Simulation summary

[HSE06 hybrid DFT] PdCuSbO (P4/nmm, #129): volume of the conventional unit cell (Z = 2) = 146.1 Å³